Calculated properties

formula	symmetry	functional	result
ZrTe₂S	No. 11	HSE06+D3(BJ)	cell volume V (8 atoms) 189.9 Å³
InBN₂	No. 156	GGA-PBE	cell volume V 42.72 Å³; number of formula units Z 1
CdPbF₆	No. 148	PET-MAD-S 1.6 (machine-learned potential)	cell volume V (hexagonal axes, Z = 3) 378.8 Å³
SnHfS₂Se₂	No. 5	PET-OMAD-S (machine-learned potential)	cell volume V (Z = 2) 324.0 Å³
TlCu₃Se₂	No. 164	r2SCANh	cell volume V 152.7 Å³; number of atoms in the cell 6
BaCa₃Te₄	No. 194	r2SCAN+rVV10	cell volume V 551.2 Å³; number of formula units Z 2; volume per atom 34.45 Å³
Cs₆OBr₄	No. 167	GGA-PBEsol	cell volume V (hexagonal axes) 2746 Å³; number of atoms in the cell 66; volume per atom 41.60 Å³
B₂Al₄N₃As₃	No. 156	GGA-PBEsol	cell volume V 159.2 Å³; number of formula units Z 1; volume per atom 13.27 Å³
LiCd₂GaSe₄	No. 121	r²SCAN	cell volume V (16 atoms) 418.6 Å³
RuCu₃Al₆	No. 156	HSE	cell volume V 150.1 Å³; number of formula units Z 1; volume per atom 15.01 Å³
Cd₂TeSO₈	No. 115	SOGGA	cell volume V (12 atoms) 325.1 Å³
LuNi₅	No. 191	GGA-PBEsol	cell volume V 76.49 Å³; number of atoms in the cell 6
PbAl₂TiO₆	No. 121	GGA-PBEsol	cell volume V (20 atoms) 200.8 Å³; volume per atom 10.04 Å³
ZrHf3Si4	Pm	GGA-PBEsol	cell volume V 135.1 Å³; number of formula units Z 1
PbMnBr₄	No. 10	r2SCAN+D3(BJ)	cell volume V 185.9 Å³; number of atoms in the cell 6; volume per atom 30.98 Å³
RaHfSi₃O₉	No. 188	r²SCAN	cell volume V 406.6 Å³; number of atoms in the cell 28
YSb	P63/mmc	GGA-PBEsol	cell volume V (Z = 2) 118.2 Å³
Au₂S	No. 224	PW91	cell volume V 153.8 Å³; number of formula units Z 2
Mg2NiAg	Fm-3m	EAM (force field)	cell volume V (Z = 4) 293.2 Å³
Cu3Au-type Pt₃Sn	-	r²SCAN	cell volume V 65.24 Å³; number of atoms in the cell 4
Er5Ni2In4	Pbam	r²SCAN	cell volume V (22 atoms) 494.1 Å³; volume per atom 22.46 Å³
AgVO₄	No. 2	r2SCAN+U	cell volume V (12 atoms) 138.4 Å³
Mg4OsN4	P-43m	GGA-PBEsol	cell volume V 111.8 Å³; number of atoms in the cell 9
Ca₂AlVO₆	No. 148	r2SCAN+U	cell volume V (hexagonal axes, 30 atoms) 308.1 Å³
antiperovskite Ni₃InN	-	r²SCAN	cell volume V 56.51 Å³; number of formula units Z 1
Ge₃Si₂	No. 166	GGA-PBEsol	cell volume V (hexagonal axes) 647.4 Å³; number of formula units Z 6; volume per atom 21.58 Å³
Li₂Ni₃O₅	No. 12	r²SCAN	cell volume V 341.2 Å³; number of atoms in the cell 40; volume per atom 8.530 Å³
Li₂IrTeSe₅	No. 2	r²SCAN	cell volume V 1537 Å³; number of atoms in the cell 72
Cs₂NaBiCl₆	No. 225	r2SCANh	cell volume V 1286 Å³; number of atoms in the cell 40; volume per atom 32.15 Å³
MgAg₅Hg₂	No. 55	r²SCAN	cell volume V 294.2 Å³; number of formula units Z 2
Na₂LaAgI₆	No. 164	HSE	cell volume V 593.8 Å³; number of atoms in the cell 10; volume per atom 59.38 Å³
Y3TiCo8	R3m	GGA-PBEsol	cell volume V (hexagonal axes, Z = 3) 497.7 Å³